DFT results

SevenNet-0 (machine-learned potential) run on InN4Y3 in R-3m, No. 166 finished: unit-cell volume (hexagonal axes) = 345.8 Å³, number of atoms in the cell = 24